DFT results

According to r2SCAN+rVV10 shifted to the HSE06 gap, C16H26Cu2N4O12 [P-1, No. 2] has an onset of direct absorption at 1 per μm of 4.18 eV, a computed onset above band gap of 0.60 eV, an onset of direct absorption at 10 per μm of 4.84 eV, a direct absorption at 589 nm of 0.00 per μm and an efficiency of an ideal solar cell 0.5 μm thick by direct absorption of 0.0 %.
According to r²SCAN, Y4IrGa3 [Pmm2, No. 25] has a permittivity at 633 nm (ε1) of -0.84 and a permittivity at 633 nm (ε2) of 18.
At the r2SCAN+rVV10 level, C18H16Cl2N4Pd [P-1, No. 2] shows an electrons per atom (filled shells, C 2p) of 2.8, a band centre from the valence band top (filled shells, C 2p) of -4.92 eV, an electrons per atom (filled shells, Cl 3p) of 5.5 and a band centre from the valence band top (filled shells, Cl 3p) of -1.70 eV.
At the HSE06 + spin-orbit coupling level, CuSnIrS4 [Imma, No. 74] shows a undoped conductivity over relaxation time (a, 900 K) of 0.00051 ×10¹⁸ per Ω m s, a undoped conductivity over relaxation time (b, 900 K) of 0.00070 ×10¹⁸ per Ω m s and a undoped conductivity over relaxation time (c, 900 K) of 0.00052 ×10¹⁸ per Ω m s.
According to HISS, a Sr2IrGa2(010) slab [C2/m, No. 12] (6.5-Å-thick slab) (remark: doubtful: it includes the strain energy of another functional's geometry) has a surface energy of 0.79 J/m².
According to r2SCAN+U, CoSnTeO6 [P-31c, No. 163] has a sizes of spin moments (with spin-orbit coupling, Co) of 2.68 μB.
According to r²SCAN, Y2OSe2 [Ibam] has a mean Bader basin volume (Y) of 14.4 Å³, a mean Bader basin volume (O) of 13.7 Å³ and a mean Bader basin volume (Se) of 32.0 Å³.
At the r2SCAN+SOC level, La3CuZrS7 [P63] (+2.4% biaxial strain in the (10-10) plane) shows a computed band gap of 2.16 eV.